{"formula": "monoclinic C6H4Cl2CuN2S", "sg": "P21/m", "xc": "r2SCAN+rVV10", "hole density-of-states effective mass [m_e]": 5.3, "effective density of states in the valence band at 300 K [cm⁻³]": 3.1e+20, "valence-band separation Ev1 − Ev2 within the VBM spin channel [eV]": 0.01}
{"formula": "Sb2AsS2", "sg": "C2/m", "xc": "HSE06 + SOC", "intrinsic thermopower at 300 K with a scattering rate proportional to the density of states [μV/K]": 45, "intrinsic thermopower at 600 K with a scattering rate proportional to the density of states [μV/K]": 41, "intrinsic thermopower at 900 K with a scattering rate proportional to the density of states [μV/K]": 28}
{"formula": "triclinic Ca2MnTaO6", "sg": "P-1", "xc": "r2SCAN+U shifted to the HSE06 gap", "zero-frequency electronic refractive index": 2.06, "electronic contribution to the dielectric constant": 4.26, "index of refraction at 589 nm": 2.12, "long-wavelength birefringence": 0.094, "double refraction for 589 nm light": 0.111, "Abbe number (νd)": 27}
{"formula": "LiNbO3", "sg": "Amm2", "xc": "r²SCAN", "occupation n_4d per Nb atom": 2.5, "barycentre of the filled part of the Nb 4d band referenced to the valence band edge Ev [eV]": -3.62, "occupation n_2p per O atom": 4.9, "barycentre of the filled part of the O 2p band referenced to the valence band edge Ev [eV]": -2.20}
{"formula": "hexagonal Ba3YbRuIrO9", "sg": "P63mc", "xc": "r²SCAN", "E_hull [meV per atom]": 0.0, "cohesive energy Ec [eV atom⁻¹]": 5.53, "crystal density [g/cm3]": 7.89, "heat of formation with spin-orbit effects included [eV atom⁻¹]": -2.401}
{"formula": "monoclinic Ca2ZrSnO6", "sg": "Pm", "xc": "r²SCAN", "remark": "doubtful", "hole conductivity effective mass (directional harmonic mean) [m_e]": 1.634}
{"formula": "cubic MoCr2", "sg": "Fd-3m", "case": "neutral Mo antisite on the Cr site (Mo_Cr), in the molybdenum-rich limit, using a cell of 24 atoms", "xc": "PBEsol", "formation energy [eV]": 0.77}
{"formula": "monoclinic Mn2HfTe4", "sg": "C2/m", "xc": "r2SCAN+rVV10", "remark": "without LO-TO splitting", "highest-frequency Γ mode without LO–TO splitting [cm⁻¹]": 190}
{"formula": "hexagonal Sc3Ni2Zn3", "sg": "P-62m", "xc": "r²SCAN", "real part of the dielectric function at 633 nm": -5.7, "imaginary part of the dielectric function at 633 nm": 14}
{"formula": "MAX-phase Ti2GaN", "xc": "phonons alone in r2SCAN, at 300 K", "electronic mean free path ℓ at T = 300 K from r²SCAN, with any spin–orbit coupling correction included [nm]": 7.7, "resistivity due to electron-phonon scattering at 300 K [μΩ cm]": 21.93}
{"formula": "Sc4PdIn3", "case": "slab cut parallel to the (110) plane, approximately 9 Å thick, indexed in the ordered unit cell, with Tl on the outermost In sites", "xc": "HSE06", "mean density of states in a window of roughly ±0.2 eV centred on EF [states/eV per atom]": 0.523}
{"formula": "tetragonal Ba4CaMg(100) slab", "sg": "P4/mmm", "case": "terminated by a half layer of Ba2Mg over Ba2Ca", "xc": "r²SCAN", "surface formation energy [J/m^2]": 0.45}
{"formula": "monoclinic SrCa(O2)2(10-1) slab", "sg": "C2/m", "xc": "r²SCAN", "surface formation energy [J/m^2]": 0.27}
{"formula": "tetragonal AgSb2As", "sg": "P4mm", "xc": "r²SCAN", "real part of the dielectric function at 633 nm": -21, "imaginary part of the dielectric function at 633 nm": 21}
{"formula": "Sc6Ag4AlIn", "sg": "I4/mmm", "case": "on the lattice of Sc6Cu4AlIn", "xc": "r²SCAN", "lowest q = 0 optical phonon frequency ν_opt (minus sign if imaginary) [cm⁻¹]": 63.37}
{"formula": "cubic SnV4S8(210) slab", "sg": "F-43m", "case": "terminated by S over S (out of 3 S), V, 2 S (out of 3 S), V and Sn, from the bulk band edges", "xc": "HSE06", "surface ionization energy [eV]": 6.04}